First-principles data

r2SCAN+U run on Sr2FeOsO6 (Fm-3m) finished: nearest-neighbour Os–O distance = 1.95 Å, nearest-neighbour Fe–O distance = 1.99 Å, nearest-neighbour Sr–O distance = 2.79 Å
r²SCAN run on Co4PdIn5 (P4/mmm) finished: nearest-neighbour Co–In distance = 2.70 Å, nearest-neighbour Pd–In distance = 2.82 Å